compound; space group; theory; remark; result
In4AuAg3N4I4; C2, No. 5; PET-OMat-S (machine-learned potential); -; volume of the unit cell (32 atoms) 803.8 Å³
Pt2Ti; Immm, No. 71; PET-MAD-S 1.6 (machine-learned potential); -; "volume of the unit cell (Z = 2) 92.05 Å³; volume per atom 15.34 Å³"
Cu2NiCoMoNb3; Pmm2, No. 25; SevenNet-l3i5 (machine-learned potential); doubtful: it relaxed to a cell whose proportions differ from the given one's by over 8%; volume of the unit cell (8 atoms) 115.7 Å³
KAgCaSeS; P-1; SOGGA; -; "volume of the unit cell 290.3 Å³; number of formula units Z 2"
MoW2N5; Cm, No. 8; DFT-r2SCAN; -; volume of the unit cell (96 atoms) 961.9 Å³
Ga3Mn2Ca; Cmcm, No. 63; DFT-PBE; -; volume of the unit cell (Z = 4) 437.0 Å³
Cd4SSeTe2; Pm, No. 6; PET-OMat-S+D3(BJ) (machine-learned potential); -; "volume of the unit cell 245.4 Å³; number of formula units Z 1"
YRu4Si2; P42/mnm; DFT-r2SCAN; -; volume of the unit cell (Z = 2) 214.5 Å³
Ta2NbAg6; R-3m; SOGGA; -; "volume of the unit cell (hexagonal axes) 444.1 Å³; number of formula units Z 3"
GaLi3; Fm-3m, No. 225; DFT-r2SCAN; -; "volume of the unit cell 254.7 Å³; number of formula units Z 4"
CrCS; Pmn21, No. 31; DFT-PBEsol; -; "volume of the unit cell 64.45 Å³; number of formula units Z 2"
Ta2K3AsSe11; Cc, No. 9; r2SCAN+D4; -; "volume of the unit cell 1908 Å³; number of atoms in the cell 68"
AgAu2Sc3O6; Cmcm; DFT-HSE06; -; "volume of the unit cell 664.3 Å³; number of formula units Z 4"
AlInO3; R-3, No. 148; PET-OMat-S (machine-learned potential); -; volume of the unit cell (hexagonal axes, Z = 6) 326.5 Å³
Ni2HfY; Amm2, No. 38; DFT-r2SCAN; -; "volume of the unit cell 142.0 Å³; number of formula units Z 2; volume per atom 17.75 Å³"
Ba2CdO3; Immm; MACE-MPA-0 (machine-learned potential); -; volume of the unit cell (12 atoms) 236.4 Å³